DFT results

Calculations on Sr2MnWO6 (P2_1/c) with r2SCAN+U yield a K/G of 2.18, a longitudinal speed of sound of 5.86 km/s, a S-wave velocity VS of 3.13 km/s, an average elastic wave velocity vm of 3.49 km/s, a θ_Debye of 442 K and a κph,min of 1.2 W/m·K.